Compound  Space group  Functional  Result
TiCoRhIr  Pmmm, #47  DFT-r2SCAN  Ti 3d partial density of states at the Fermi level per eV per Ti atom 0.41; Co 3d partial density of states at the Fermi level per eV per Co atom 0.73; Rh 4d partial density of states at the Fermi level per eV per Rh atom 0.47; Ir 5d partial density of states at the Fermi level per eV per Ir atom 0.61
V6Ga2Al  P-1, #2  DFT-r2SCAN  V 3d partial density of states at the Fermi level per eV per V atom 0.97; Ga 4s partial density of states at the Fermi level per eV per Ga atom 0.019; Ga 4p partial density of states at the Fermi level per eV per Ga atom 0.15; Al 3p partial density of states at the Fermi level per eV per Al atom 0.094
CaHf2Zr3N6  C2/m  DFT-r2SCAN  Ca 3d partial density of states at the Fermi level per eV per Ca atom 0.10; Hf 5d partial density of states at the Fermi level per eV per Hf atom 0.26; Zr 4d partial density of states at the Fermi level per eV per Zr atom 0.45; N 2p partial density of states at the Fermi level per eV per N atom 0.079
CaLa5Ag6  Cmmm  DFT-r2SCAN  Ca 3d partial density of states at the Fermi level per eV per Ca atom 0.43; La 5d partial density of states at the Fermi level per eV per La atom 1.13; La 4f partial density of states at the Fermi level per eV per La atom 0.13; Ag 4d partial density of states at the Fermi level per eV per Ag atom 0.066
Mg3Pt2In  Cmmm, #65  DFT-r2SCAN  Pt 5d partial density of states at the Fermi level per eV per Pt atom 0.20; In 5s partial density of states at the Fermi level per eV per In atom 0.079; In 5p partial density of states at the Fermi level per eV per In atom 0.54
Sc4Pd2ZnGa  R-3m, #166  DFT-r2SCAN  Sc 3d partial density of states at the Fermi level per eV per Sc atom 0.70; Pd 4d partial density of states at the Fermi level per eV per Pd atom 0.24; Zn 3d partial density of states at the Fermi level per eV per Zn atom 0.010; Ga 4s partial density of states at the Fermi level per eV per Ga atom 0.027; Ga 4p partial density of states at the Fermi level per eV per Ga atom 0.42
Sc3Ni6Ga2  Im-3m  DFT-r2SCAN  Sc 3d partial density of states at the Fermi level per eV per Sc atom 0.58; Ni 3d partial density of states at the Fermi level per eV per Ni atom 0.45; Ga 4s partial density of states at the Fermi level per eV per Ga atom 0.016; Ga 4p partial density of states at the Fermi level per eV per Ga atom 0.49
Ag5GaAl6  C2/m, #12  DFT-r2SCAN  Ag 4d partial density of states at the Fermi level per eV per Ag atom 0.057; Ga 4s partial density of states at the Fermi level per eV per Ga atom 0.055; Ga 4p partial density of states at the Fermi level per eV per Ga atom 0.27; Al 3p partial density of states at the Fermi level per eV per Al atom 0.25
Sr2ZnGeSi2  P63/mmc  DFT-r2SCAN  Sr 4d partial density of states at the Fermi level per eV per Sr atom 0.31; Zn 3d partial density of states at the Fermi level per eV per Zn atom 0.017; Ge 4s partial density of states at the Fermi level per eV per Ge atom 0.008; Ge 4p partial density of states at the Fermi level per eV per Ge atom 0.37; Si 3p partial density of states at the Fermi level per eV per Si atom 0.28
Sr5In2Sn  I4/mcm, #140  DFT-r2SCAN  Sr 4d partial density of states at the Fermi level per eV per Sr atom 0.52; In 5s partial density of states at the Fermi level per eV per In atom 0.013; In 5p partial density of states at the Fermi level per eV per In atom 0.85; Sn 5s partial density of states at the Fermi level per eV per Sn atom 0.009; Sn 5p partial density of states at the Fermi level per eV per Sn atom 0.32
Pd4CuTe  Cmcm, #63  DFT-r2SCAN  Pd 4d partial density of states at the Fermi level per eV per Pd atom 0.53; Cu 3d partial density of states at the Fermi level per eV per Cu atom 0.23; Te 5s partial density of states at the Fermi level per eV per Te atom 0.067; Te 5p partial density of states at the Fermi level per eV per Te atom 0.85
Fe2ICl6  C2/c, #15  r²SCAN+U+rVV10  Fe 3d partial density of states at the Fermi level per eV per Fe atom 0.017; I 5p partial density of states at the Fermi level per eV per I atom 0.88; Cl 3p partial density of states at the Fermi level per eV per Cl atom 0.003
Sr3Pd2Sb4  C2/m, #12  r²SCAN+rVV10  Sr 4d partial density of states at the Fermi level per eV per Sr atom 0.31; Pd 4d partial density of states at the Fermi level per eV per Pd atom 0.35; Sb 5s partial density of states at the Fermi level per eV per Sb atom 0.036; Sb 5p partial density of states at the Fermi level per eV per Sb atom 0.50
CrIrTe4  C2/m, #12  r²SCAN+rVV10  Cr 3d partial density of states at the Fermi level per eV per Cr atom 0.27; Ir 5d partial density of states at the Fermi level per eV per Ir atom 0.56; Te 5s partial density of states at the Fermi level per eV per Te atom 0.013; Te 5p partial density of states at the Fermi level per eV per Te atom 0.53
Hg3PF6  P-31m, #162  DFT-r2SCAN  Hg 5d partial density of states at the Fermi level per eV per Hg atom 0.012; P 3p partial density of states at the Fermi level per eV per P atom 0.002; F 2p partial density of states at the Fermi level per eV per F atom 0.003
Fe3Pt12Zn  P4/mmm, #123  DFT-r2SCAN  Fe 3d partial density of states at the Fermi level per eV per Fe atom 0.44; Pt 5d partial density of states at the Fermi level per eV per Pt atom 0.78; Zn 3d partial density of states at the Fermi level per eV per Zn atom 0.009